Calculated properties

Within HSE03, In4AlSb5 (Imm2) is found to have a directionally averaged hole effective mass (harmonic mean) of 0.075 m_0.
Within rVV10, carbon dioxide-I (at 4 GPa) (remark: doubtful: two programs disagree under rVV10) is found to have a directionally averaged hole effective mass (harmonic mean) of 2.895 m_0.